compound	space group	method	unit-cell volume [Å³]	number of atoms in the cell
K₅La₄HO₈	P1̄	DFT-r2SCAN	1354	72